1. tetragonal SbSi2Y5 (space group I4/mcm): DFT (r2SCAN) (remark: metallic, and in good metals electrons carry most of the heat) K/μ 1.77, compressional wave velocity 4.69 km s⁻¹, transverse sound velocity 2.66 km s⁻¹, mean sound velocity v_m 2.96 km s⁻¹, Debye temperature 298 K, glass limit of κ_lat 0.64 W/mK
2. Y4MgZn3 (space group Pmmm): DFT (r2SCAN) elastic shear modulus 33.6 GPa, elastic modulus 84.5 GPa, Poisson's ratio 0.26, mass density 5.03 g/cm^3, bulk modulus of elasticity 58.4 GPa, universal elastic anisotropy (A_U) 0.92